{"formula": "BCuInRh2", "sg": "No. 123", "xc": "r2SCAN meta-GGA", "Rh 4d partial density of states at the Fermi level per eV per Rh atom": 0.29, "Cu 3d partial density of states at the Fermi level per eV per Cu atom": 0.089, "In 5s partial density of states at the Fermi level per eV per In atom": 0.022, "In 5p partial density of states at the Fermi level per eV per In atom": 0.20, "B 2p partial density of states at the Fermi level per eV per B atom": 0.18}
{"formula": "InS", "sg": "P63/mmc", "case": "holes", "xc": "r²SCAN+SOC", "Seebeck coefficient (1e+18 cm⁻³ doping, 600 K) [μV K⁻¹]": 558, "Seebeck coefficient (1e+19 cm⁻³ doping, 600 K) [μV K⁻¹]": 361, "Seebeck coefficient (1e+20 cm⁻³ doping, 600 K) [μV K⁻¹]": 175}
{"formula": "C15 MgZn2", "sg": "No. 227", "xc": "r2SCAN meta-GGA", "formation enthalpy [eV/atom]": -0.16, "experiment": "MgZn2 (MgZn2 type (C14), P63/mmc): formation enthalpy -32.7 kJ/mol (298 K)"}
{"formula": "GaAsO4 (gallium orthoarsenate)", "sg": "No. 20", "case": "evaluated at temperature T = 300 K", "xc": "r2SCAN meta-GGA", "v_median of heat-carrying phonons [km/s]": 2.5}
{"formula": "Hf3Ni7", "sg": "No. 2", "xc": "r2SCAN meta-GGA", "Hf 5d partial density of states at the Fermi level per eV per Hf atom": 0.60, "Ni 3d partial density of states at the Fermi level per eV per Ni atom": 0.44}
{"formula": "Mg2CdZnO4", "sg": "I-42m", "case": "Li on Cd's site, in the growth that favours it most", "xc": "r²SCAN with HSE06 band edges", "remark": "further charges may be stable", "defect formation energy at the valence band maximum (q = +1) [eV]": 2.21, "defect formation energy at the valence band maximum (q = 0) [eV]": 1.39, "defect formation energy at the valence band maximum (q = -1) [eV]": 2.56}
{"formula": "LuO19Ta7", "sg": "No. 188", "xc": "r2SCAN meta-GGA", "theoretical smallest direct gap including spin–orbit coupling (SOC) [eV]": 3.72}
{"formula": "BiZnO2F", "sg": "P4mm", "xc": "r2SCAN meta-GGA", "mean atoms-in-molecules (AIM) charge on Bi [e]": 1.94, "mean atoms-in-molecules (AIM) charge on Zn [e]": 1.38, "mean atoms-in-molecules (AIM) charge on O [e]": -1.25, "mean atoms-in-molecules (AIM) charge on F [e]": -0.82}